Simulation summary

- BaMgNa2O8P2 [P-3]: r2SCAN hole effective mass m_h* in the (001) plane 6.9 m_0, m*_h,∥c 2.5 m_0
- FNPa [R-3m]: r2SCAN hole effective mass m_h* in the (001) plane 7.2 m_0, m*_h,∥c 6.1 m_0
- FeLi4Mn3O8 [R-3m]: r2SCAN+U hole effective mass m_h* in the (001) plane 2.8 m_0, m*_h,∥c 1.1 m_0
- Cd2GeTe4 [I-4]: r2SCAN+rVV10 hole effective mass m_h* in the (001) plane 0.45 m_0, m*_h,∥c 0.51 m_0
- C12H14Br2N2O4Zn [P-1]: r2SCAN+rVV10 effective hole mass parallel to b 3.9 m_0
- CsBa2LaBr8 [Pmmm]: r2SCAN+rVV10 effective hole mass parallel to b 0.52 m_0, hole effective mass along the a axis 12 m_0
- AuS2Br2 [P-1]: r2SCAN+rVV10 hole effective mass along a direction 15° from [011] 0.31 m_0, hole effective mass along a direction 19° from [01−1] 2.3 m_0, hole effective mass m_h* at 14° from the (100) normal 3.4 m_0
- AlBi2CoO6 [R3]: r2SCAN+U hole effective mass m_h* in the (001) plane 3.3 m_0, m*_h,∥c 0.98 m_0
- C10H8O4 [P-1]: r2SCAN+rVV10 hole effective mass along the a axis 1.7 m_0, hole effective mass at 4° from the c axis 12 m_0
- Ac3Cu2GaO9 [P-3m1]: r2SCAN hole effective mass m_h* in the (001) plane 1.0 m_0, m*_h,∥c 0.87 m_0
- AcNd2Rb3Se6 [C2/m]: r2SCAN+rVV10 hole effective mass along the a axis 0.71 m_0, effective hole mass parallel to b 0.72 m_0, hole effective mass m_h* normal to the (001) plane 3.2 m_0
- InPO4·H2O [P-1]: r2SCAN hole effective mass along a direction 8° from [111] 3.6 m_0, hole effective mass along a direction 17° from [01−1] 5.7 m_0, effective mass of holes at 15° to the a-axis 20 m_0
- CaIn2P2 [R-3m]: r2SCAN+rVV10 hole effective mass m_h* in the (001) plane 0.84 m_0, m*_h,∥c 0.090 m_0
- Cr5RbS8 [C2/m]: r2SCAN hole effective mass along a direction 14° from [10−1] 0.64 m_0, effective hole mass parallel to b 4.2 m_0
- AcCrLaN4 [P2_1/m]: r2SCAN effective hole mass parallel to b 3.4 m_0, effective mass of holes at 4° to the a-axis 6.2 m_0, hole effective mass at 4° from the normal to the ab plane 8.3 m_0
- BaCo4O12Sb2 [I4/m]: r2SCAN+U hole effective mass m_h* in the (001) plane 10 m_0, m*_h,∥c 24 m_0